[WC] CaPtGa2Sn [Fmm2]: volume of the conventional unit cell (20 atoms) = 423.9 Å³
[PET-OMAD-S (machine-learned potential)] rhombohedral GaInAsSb [R3m]: conventional cell volume (hexagonal axes, 12 atoms) = 340.3 Å³, volume per atom = 28.36 Å³
[HSE06 hybrid DFT] La2TiTe [R-3m] (remark: not the ground state; doubtful): unit cell volume (hexagonal axes, Z = 3) = 403.1 Å³, volume per atom = 33.59 Å³
[r2SCAN meta-GGA] rhombohedral Zn3CdS2Se2 [R-3m]: unit cell volume (hexagonal axes) = 443.9 Å³, number of formula units Z = 3
[DFT (PBEsol)] shandite-type Rh3Sn2S2: volume of the conventional unit cell (hexagonal axes) = 364.2 Å³, number of atoms in the cell = 21
[DFT (PBE)] hexagonal CsLi3F4 [P-62c]: cell volume (16 atoms) = 257.0 Å³
[MACE-MPA-0 (machine-learned potential)] monoclinic HfW3Si3Ge [Pm]: volume of the unit cell (Z = 1) = 121.8 Å³
[r2SCAN+rVV10] trigonal Cs3Sc2Cl9 [P-3m1]: unit cell volume (Z = 1) = 405.9 Å³